hexagonal KAgF2 (#194) by r2SCAN+D3(BJ) -> lowest optical-branch frequency at the BZ center (negative for an imaginary mode) 40.22 1/cm, one-third of the trace of the high-frequency dielectric tensor 2.571, long-wavelength refractive index n∞ averaged over polarisation directions 1.603, double refraction (ne − no) -0.033
monoclinic ordered Zr0.5Ti0.5V2Mo3 (#12) by HSE06 -> lowest optical-branch frequency at the BZ center (negative for an imaginary mode) 116.9 1/cm
trigonal lithium indium ditelluride (#164) by PBE0+SOC -> lowest optical-branch frequency at the BZ center (negative for an imaginary mode) 82.32 1/cm
In4PAs3 (R-3m) by MACE-MPA-0 (machine-learned potential) -> lowest optical-branch frequency at the BZ center (negative for an imaginary mode) 48.64 1/cm
tetragonal CaIrNiSi2 (#119) by PET-OMat-S (machine-learned potential) -> lowest optical-branch frequency at the BZ center (negative for an imaginary mode) 152.8 1/cm
monoclinic Li2MgSnSe4 (#10) by PET-OMAD-S+D3(BJ) (machine-learned potential) -> lowest optical-branch frequency at the BZ center (negative for an imaginary mode) 53.29 1/cm
Sc2ZnGeO6 (R3) by HSE06 -> lowest optical-branch frequency at the BZ center (negative for an imaginary mode) 91.33 1/cm
hexagonal KIF2 (#194), (10-10) plane strained biaxially by +1.5% by LDA+SOC -> lowest optical-branch frequency at the BZ center (negative for an imaginary mode) -39.26 1/cm
InGa3Te2S2 (P3m1), at 6 GPa by vdW-DF3-opt1 -> lowest optical-branch frequency at the BZ center (negative for an imaginary mode) 34.02 1/cm
monoclinic NaSnH (#11) by MACE-MPA-0 (machine-learned potential) -> lowest optical-branch frequency at the BZ center (negative for an imaginary mode) 78.68 1/cm
Na2InGaSe4 (I-42m) by PBEsol -> lowest optical-branch frequency at the BZ center (negative for an imaginary mode) 47.25 1/cm
RbKH2 (R3m) by SevenNet-0 (machine-learned potential) -> lowest optical-branch frequency at the BZ center (negative for an imaginary mode) 57.17 1/cm